compound	space group	functional	RPA underestimation of the cohesive energy [eV atom⁻¹]
SrAl2Se4	Cccm	derived from diffusion Monte Carlo on cohesion (with LDA's fixed nodes) and from the RPA on formation and cohesion (on r2SCAN's orbitals)	0.18
BaBeF4	Pnma	derived from diffusion Monte Carlo on cohesion (with LDA's fixed nodes) and from the RPA on formation and cohesion (on r2SCAN's orbitals)	0.13